formula, space group, functional, result
G-lanthanum disilicate, -, HSE06 hybrid DFT, volume of the conventional unit cell (Z = 4) 634.0 Å³
NiIr2Pt6, Immm, r2SCAN meta-GGA, volume of the conventional unit cell (Z = 2) 263.3 Å³
Li2MgGeTe4, I-4, HSE06 hybrid DFT, volume of the conventional unit cell 500.6 Å³; number of atoms in the cell 16
antifluorite rubidium sulphide, "Fm-3m, no. 225", PET-OMat-S (machine-learned potential), volume of the conventional unit cell (Z = 4) 481.2 Å³
AlGa2InO6, "R-3, no. 148", PET-OMat-S+D3(BJ) (machine-learned potential), volume of the conventional unit cell (hexagonal axes) 321.1 Å³; number of atoms in the cell 30; volume per atom 10.70 Å³
IrMgNiSc, "F-43m, no. 216", mBEEF, volume of the conventional unit cell 242.2 Å³; number of formula units Z 4
Al2BaO6Ti, "R32, no. 155", PBE+U, "volume of the conventional unit cell (hexagonal axes, 30 atoms) 332.3 Å³"
InK2Sb, "Pbcm, no. 57", r2SCAN meta-GGA, volume of the conventional unit cell (16 atoms) 572.0 Å³
Al2In3N5, "R-3m, no. 166", WC, "volume of the conventional unit cell (hexagonal axes, 30 atoms) 333.3 Å³; volume per atom 11.11 Å³"
NiPtRu2, "Cm, no. 8", MACE-MPA-0 (machine-learned potential), volume of the conventional unit cell 110.0 Å³; number of formula units Z 2
Al2GaSb3, "C222, no. 21", GGA-PBEsol, volume of the conventional unit cell 695.4 Å³; number of atoms in the cell 24; volume per atom 28.97 Å³
1T-TaTe2, P-3m1, r²SCAN+rVV10, volume of the conventional unit cell 82.65 Å³; number of formula units Z 1; volume per atom 27.55 Å³
chalcopyrite InGaP2, I-42d, GFN1-xTB (tight binding), volume of the conventional unit cell 384.9 Å³; number of formula units Z 4
rubidium hexachlorostannate, "R-3, no. 148", GGA-PBEsol, volume of the conventional unit cell (hexagonal axes) 773.6 Å³; number of formula units Z 3
BMgY, "Cmcm, no. 63", r2SCAN meta-GGA, volume of the conventional unit cell (12 atoms) 232.2 Å³
tungsten tetrafluoride, "I4/mmm, no. 139", r²SCAN+rVV10, volume of the conventional unit cell 122.5 Å³; number of formula units Z 2
Ge5Ni2SiSr2, "Amm2, no. 38", MACE-MPA-0 (machine-learned potential), volume of the conventional unit cell 385.4 Å³; number of formula units Z 2
BiPd2Y, "Fm-3m, no. 225", GGA-PBEsol, volume of the conventional unit cell 318.9 Å³; number of formula units Z 4
Ag3Cd2CuGe2S4Se4, "C2, no. 5", HSE06 hybrid DFT, volume of the conventional unit cell 769.0 Å³; number of formula units Z 2; volume per atom 24.03 Å³
As2CaSi, "I-42d, no. 122", AM05, volume of the conventional unit cell 377.3 Å³; number of atoms in the cell 16
Li2S3Ti, "Fddd, no. 70", r2SCAN meta-GGA, volume of the conventional unit cell (Z = 16) 1570 Å³
1T-lithium titanium disulfide, "P-3m1, no. 164", r2SCAN meta-GGA, volume of the conventional unit cell (Z = 1) 64.56 Å³
Cd3Hg3S4Se2, "Cm, no. 8", SevenNet-0 (machine-learned potential), volume of the conventional unit cell 669.6 Å³; number of formula units Z 2; volume per atom 27.90 Å³
CCo3Pd, "Pm-3m, no. 221", r2SCAN meta-GGA, volume of the conventional unit cell (Z = 1) 55.05 Å³